At the r2SCAN+rVV10 level, Ba₄N₂IBr in R-3m, no. 166 shows an energy above the convex hull of 1 meV/atom, an atomization energy per atom of 4.08 eV/atom, a crystal density of 5.42 g/cm³ and an E_form (SOC) of -1.399 eV/atom.

According to r²SCAN, ScZn2Si in P4/mmm has an avg. Bader charge (Sc) of 1.43 e, an avg. Bader charge (Zn) of -0.22 e and an avg. Bader charge (Si) of -0.99 e.